1. rhombohedral Ti3PtN (space group R-3c): r2SCAN+rVV10 cell volume (hexagonal axes) 405.6 Å³, number of formula units Z 6
2. Sc2TcAu (space group P4/mmm): DFT-r2SCAN cell volume 71.68 Å³, number of formula units Z 1, volume per atom 17.92 Å³
3. rhombohedral Rb2Sr(SeO3)2 (space group R-3m): DFT-r2SCAN cell volume (hexagonal axes) 622.1 Å³, number of formula units Z 3, volume per atom 18.85 Å³
4. cubic NiCu (space group Pm-3m): DFT-PBE cell volume (2 atoms) 22.84 Å³
5. CeTa3PtB4 (space group Imm2): DFT-PBE cell volume 236.7 Å³, number of atoms in the cell 18, volume per atom 13.15 Å³
6. Pb2TiOF6 (space group C2/m): DFT-r2SCAN cell volume (Z = 2) 294.2 Å³
7. orthorhombic AuBiCl4 (space group Cmmm): PBE+D3(BJ) cell volume 345.2 Å³, number of atoms in the cell 12
8. MoPdAg2 (space group C2/m): DFT-r2SCAN cell volume 519.7 Å³, number of formula units Z 8
9. monoclinic BiCuO2 (space group P2_1/m): r2SCAN+U cell volume 129.8 Å³, number of atoms in the cell 8
10. monoclinic TaSnPtS6 (space group Cm): r2SCAN+rVV10 cell volume 378.4 Å³, number of formula units Z 2
11. Ru6GeAs (space group R-3m): PET-OMat-S (machine-learned potential) cell volume (hexagonal axes, 24 atoms) 343.8 Å³
12. tetragonal Si2GeC (space group P-4m2): DFT-PBEsol cell volume 60.15 Å³, number of atoms in the cell 4
13. hexagonal CaPt3B (space group P-6m2): DFT-r2SCAN cell volume (5 atoms) 77.41 Å³
14. rhombohedral Pb3ZnSTe3 (space group R3m): mBEEF cell volume (hexagonal axes) 892.9 Å³, number of atoms in the cell 24, volume per atom 37.20 Å³
15. cubic BaSnO3 (space group Pm-3m): HISS cell volume 68.77 Å³, number of atoms in the cell 5, volume per atom 13.75 Å³
16. monoclinic SrCdOsO5 (space group C2/c): DFT-r2SCAN cell volume 434.9 Å³, number of atoms in the cell 32